orthorhombic RbKMgSnTe₄ (I222, orthorhombic) was studied in HSE06 hybrid DFT, where its volume equals 36.2 Å³/atom.